{"compound": "In6N2As3Sb", "space_group": "P3m1", "method": "LAK", "volume of the unit cell (Z = 1) [Å³]": 313.7, "volume per atom [Å³]": 26.14}